First-principles data

crystal; space group; theory; unit cell volume [Å³]; number of formula units Z
Rh3ReAs4; No. 6; HSEsol; 119.8; 1